compound & system & functional & remark & result \\
\hline
glassy Zr$_{2}$Al$_{2}$O$_{7}$ & $\mathrm{Na_{i}}$ center & hybrid DFT (HSE06) & this method failed its lab check; a learned potential made the glass; the carrier often lies away from the defect & standard deviation of the (+1/0) charge transition level above the VBM across sites 0.21 eV \\
glassy Ta$_{2}$O$_{5}$ & $\mathrm{Au_{Ta}}$ center & hybrid DFT (HSE06) & this method failed its lab check; a learned potential made the glass & standard deviation of the (0/-1) charge transition level above the VBM across sites 0.43 eV; standard deviation of the (-1/-2) charge transition level above the VBM across sites 0.27 eV; standard deviation of the (-2/-3) charge transition level above the VBM across sites 0.42 eV; standard deviation of the (-3/-4) charge transition level above the VBM across sites 0.29 eV; standard deviation of the (0/-2) charge transition level above the VBM across sites 0.25 eV; standard deviation of the (-2/-4) charge transition level above the VBM across sites 0.29 eV \\